First-principles data

- NaTeBr4 (Cccm): r2SCAN+rVV10 unit cell volume 753.4 Å³, number of atoms in the cell 24
- Ti3Sb (Pm-3n): r2SCAN unit cell volume 142.8 Å³, number of atoms in the cell 8
- Pd8In3Bi intermetallic (P-6m2): MACE-MPA-0 (machine-learned potential) unit cell volume 213.0 Å³, number of atoms in the cell 12
- Sc3Te2S2 (C2/m): HSE06 unit cell volume 330.2 Å³, number of formula units Z 2
- K2Ni3S4 (Fddd): r2SCAN unit cell volume (72 atoms) 1501 Å³
- Fe7Co4Ni3 intermetallic (P4mm): EAM (force field) unit cell volume (Z = 1) 160.2 Å³, volume per atom 11.44 Å³
- CdZn2S2Se (I-4m2): PBEsol unit cell volume 263.9 Å³, number of formula units Z 2
- K2Si2O5 (C2/c): r2SCAN+rVV10 unit cell volume 1143 Å³, number of atoms in the cell 72
- BaLaTiNbO6 (P-43m): r2SCAN unit cell volume 522.0 Å³, number of formula units Z 4
- Mn3Ir2Al intermetallic (Fd-3m): r2SCAN unit cell volume 1479 Å³, number of atoms in the cell 96
- TaV3Co4Ge4 (tantalum vanadium cobalt germanide) (Pm): N12 unit cell volume 152.9 Å³, number of atoms in the cell 12
- VSnAs2 (vanadium tin arsenide) (P3): r2SCAN+rVV10 unit cell volume (80 atoms) 1616 Å³
- HgIF (P2_1/m): r2SCAN+rVV10 unit cell volume 153.2 Å³, number of formula units Z 2, volume per atom 25.53 Å³
- ordered Si0.5Ge0.5O2 (P2_1): PBEsol unit cell volume 187.1 Å³, number of atoms in the cell 12
- SrHfTiIr2 intermetallic (I-4m2): r2SCAN unit cell volume (10 atoms) 214.7 Å³, volume per atom 21.47 Å³
- TaTiN2 (tantalum titanium nitride) (P321): HSE06 unit cell volume 129.5 Å³, number of atoms in the cell 12, volume per atom 10.79 Å³
- LiSc4O5 (lithium scandium oxide) (I4/m): r2SCAN+rVV10 unit cell volume (20 atoms) 208.2 Å³, volume per atom 10.41 Å³
- HfS2I2 (P-1): PET-MAD-S 1.6+D3(BJ) (machine-learned potential) unit cell volume 302.7 Å³, number of formula units Z 2
- NaBiS2 (Fd-3m): r2SCAN+rVV10 unit cell volume (Z = 16) 1500 Å³
- Hf5S2Se8 (C2/m): rev-vdW-DF2 unit cell volume 730.6 Å³, number of formula units Z 2
- TaVMoFe intermetallic (F-43m): r2SCAN unit cell volume 233.9 Å³, number of formula units Z 4
- CsRbIrClBr5 (Imm2): PBEsol unit cell volume 555.1 Å³, number of atoms in the cell 18
- CaIrSi3 (calcium iridium silicide) (I4mm): PBE unit cell volume (Z = 2) 176.5 Å³, volume per atom 17.65 Å³
- KAg3S2 (R-3m): r2SCAN unit cell volume (hexagonal axes) 417.8 Å³, number of atoms in the cell 18